Simulation summary

With HSE06 multiphonon capture (equal parabolas, linear coupling) plus radiative capture, we obtain for Mg in Al10Ga26N36 a base-10 logarithm of the hole capture coefficient of -4.22 cm³/s.